Crystal; Symmetry; Functional; Result
CdHg2ZnTe3S; Pm; r²SCAN; "cell volume V 248.9 Å³; number of formula units Z 1"
Ti4RhCu; Cmmm; r2SCAN+SOC; "unit cell volume 182.6 Å³; number of formula units Z 2"
gamma'-MoC; P63/mmc; rev-vdW-DF2; "unit cell volume 83.44 Å³; number of atoms in the cell 8"
Ta4NbSe4; I4/m; PET-MAD-S 1.6 (machine-learned potential); "unit cell volume 331.0 Å³; number of formula units Z 2; volume per atom 18.39 Å³"
TaW6N7; R-3; PBEsol; "unit-cell volume (hexagonal axes) 425.4 Å³; number of atoms in the cell 42"
Ag3Cu4O8; P-1; r²SCAN; "cell volume 185.4 Å³; number of atoms in the cell 15"
BaMg2Sb2; P-3m1; SevenNet-0 (machine-learned potential); "unit-cell volume 166.0 Å³; number of formula units Z 1"
TlAgTe; P-6m2; LDA; "cell volume (3 atoms) 83.39 Å³; volume per atom 27.80 Å³"